First-principles data

PBE gives chalcocyanite (copper(II) sulfate) a unit cell volume of 291.8 Å³ and a number of atoms in the cell of 24.

PBEsol predicts that Cu₄SnSb (P4mm, #99) has a unit cell volume of 93.44 Å³ and a number of atoms in the cell of 6.